Calculated properties

anti-K2NiF4-type Ca$_{4}$P$_{2}$O(110)/trigonal SrZn$_{2}$As$_{2}$(10$\bar{1}$1) by r²SCAN+rVV10 with HSE06 band edges → valence band discontinuity ΔE$_{v}$ (positive if higher in Ca$_{4}$P$_{2}$O) -0.82 eV, conduction band discontinuity ΔE$_{c}$ (positive if higher in Ca$_{4}$P$_{2}$O) 0.13 eV
eta-Mn$_{3}$Mo$_{3}$C by r2SCAN → net magnetic moment μ 0.41 μ_B/atom
GaRu$_{4}$Y$_{5}$ (P4/mmm, no. 123) by r2SCAN → E$_{f}$ -0.41 eV/atom
NiAs-type TiSb (P63/mmc), (0001) surface, ending in half a plane of Ti over Sb by r2SCAN → directionally averaged tensile surface stress 0.5 N/m
InLiP$_{2}$O$_{7}$ (P2$_{1}$, no. 4), electrons as charge carriers by HSE06 + SOC → Seebeck coefficient at 900 K and a carrier concentration of 1e+18 cm⁻³ -558 μV/K, Seebeck coefficient at 900 K and a carrier concentration of 1e+19 cm⁻³ -361 μV/K, Seebeck coefficient at 900 K and a carrier concentration of 1e+20 cm⁻³ -176 μV/K
Li$_{2}$CaC$_{2}$O$_{6}$ (R$\bar{3}$, no. 148) by r²SCAN+rVV10 → electron effective mass 2.40 mₑ
C$_{8}$H$_{12}$CuN$_{2}$O$_{8}$S$_{2}$ (P2$_{1}$/c, no. 14) by r²SCAN+rVV10 → shortest H–O bond length 0.98 Å, shortest H–C bond length 1.08 Å, shortest C–O bond length 1.25 Å, shortest N–C bond length 1.31 Å, nearest-neighbour C–C distance 1.36 Å, shortest C–S bond length 1.70 Å
Cs2LiTlF6 (Fm-3m) by r2SCAN → mean Bader atomic volume of cesium 30.2 Å^3, mean Bader atomic volume of lithium 3.6 Å^3, mean Bader atomic volume of thallium 14.5 Å^3, mean Bader atomic volume of fluorine 15.0 Å^3